compound & symmetry & method & result \\
\hline
Au6AlBi & P4/mmm & r²SCAN & resistivity times mean free path along worst axis 17.4 ×10⁻¹⁶ Ω m² \\
AlAuSr₂ & Amm2, no. 38 & r2SCAN+SOC & formation energy -0.53 eV per atom \\